DFT results

revPBE gives eulytite-type Bi4Ge3O12 a cell volume of 1278 Å³ and a number of formula units Z of 4.

DFT (PBEsol) gives Nb3Co3SnGeSi2 (space group Pm, monoclinic) a volume of the unit cell (10 atoms) of 152.1 Å³ and a volume per atom of 15.21 Å³.

rSCAN gives ordered Si0.5Ge0.5 (space group P-6m2, hexagonal) a cell volume V of 85.56 Å³, a number of atoms in the cell of 4 and a volume per atom of 21.39 Å³.

r2SCAN meta-GGA predicts that Zn4HfN4 (space group Pnma) has a volume of the unit cell (Z = 4) of 433.1 Å³.